Computed values

Formula, Space group, System, Functional, Result
CaZnIn, No. 62, "neutral Va_Ca center, 24-atom cell", HSEsol, DOS within ~0.4 eV of EF 0.372 states/eV per atom
NiPt₃Si, No. 51, (001) surface, r2SCAN, surface energy σ 1.57 J m-2
CsGdCu₂P₂, No. 164, -, r2SCAN, μ_Gd 7.03 μ_B; μ_P -0.03 μ_B
C₁₂H₁₀F₃N₃O, No. 2, -, r2SCAN+rVV10, theoretical energy gap 3.93 eV
AgFeCr4Se8, F-43m, at 600 K, r2SCAN, frequency below which phonons contribute 50% of κL 30 cm⁻¹; frequency below which phonons contribute 90% of κL 109 cm⁻¹
ordered BeSn0.5Ge0.5P2, I-4, "Sm substituting for Sn, in the growth limit that most favours this defect", r2SCAN with HSE06 band edges, defect formation energy at the valence band maximum (q = +3) 3.68 eV; defect formation energy at the valence band maximum (q = +2) 3.69 eV; defect formation energy at the valence band maximum (q = +1) 2.95 eV; defect formation energy at the valence band maximum (q = 0) 3.13 eV; defect formation energy at the valence band maximum (q = -1) 3.45 eV
FePt₂Cu, No. 47, -, r2SCAN, "plasma frequency ωp 6.42 eV; r.m.s. Fermi speed 6.81 ×10⁵ m/s; λ × ρ0 9.26 ×10⁻¹⁶ Ω m²; smallest principal plasma frequency 5.64 eV; ωp,max 7.17 eV; resistivity scaling figure of merit ρλ for the best axis 6.57 ×10⁻¹⁶ Ω m²"
Y₂RuIr₃P₄, No. 115, -, r2SCAN, elastic stiffness constant C11 286 GPa; elastic stiffness constant C12 168 GPa; elastic stiffness constant C13 137 GPa; elastic stiffness constant C33 333 GPa; elastic stiffness constant C44 76.7 GPa; elastic stiffness constant C66 98.4 GPa
TlNiAlF₆, No. 149, -, optB88-vdW, maximum site-projected spin moment 1.684 μ_B
ZnInGa₅, No. 123, -, r2SCAN, "optical dielectric constant (real part, 633 nm) -51; optical dielectric constant (imaginary part, 633 nm) 27"
LTO lanthanum cuprate, -, "Ba_La center, 1 in 8", WC, DOS within ~0.4 eV of EF 0.197 states/eV per atom
Fm-3m MnS(100) on I41/a CaWO4(001), -, -, r2SCAN+rVV10, work of separation W_sep 0.94 J m-2; shortest interfacial contact distance 2.16 Å; interface dipole 0.40 eV
Pa(SeO3)2F, C2/c, -, r2SCAN, convex hull distance ΔE_hull 0.0 meV/atom; crystal binding energy relative to isolated atoms 4.96 eV atom⁻¹; mass density 5.11 g/cc; formation energy E_f calculated with spin–orbit coupling (SOC) -2.031 eV atom⁻¹
MgHfAu₂, No. 225, -, r2SCAN, imaginary dielectric function ε2 (interband only) at 0.5 eV 37; imaginary dielectric function ε2 (interband only) at 0.75 eV 34; imaginary dielectric function ε2 (interband only) at 1 eV 28; imaginary dielectric function ε2 (interband only) at 1.25 eV 21; imaginary dielectric function ε2 (interband only) at 1.5 eV 10; imaginary dielectric function ε2 (interband only) at 2 eV 7.5
Ba₃ScUS₆, No. 167, -, r2SCAN+rVV10, net spin moment 0.27 μB/atom
C₁₄H₂₂Cl₄N₄, No. 2, -, r2SCAN+rVV10, VB1–VB2 splitting 0.01 eV